Calculated properties

At the r²SCAN level, Ca3Al4Si2 (P-62m) shows a Ca-site V_zz of 1.60 ×10²¹ V/m², an asymmetry parameter of the electric field gradient at Ca of 0.08, an unsigned quadrupole coupling constant (QCC) of Ca of 1.58 MHz, a highest NQR transition frequency for Ca of 0.338 MHz, a Si-site V_zz of -4.32 ×10²¹ V/m² and an asymmetry parameter of the electric field gradient at Si of 0.00.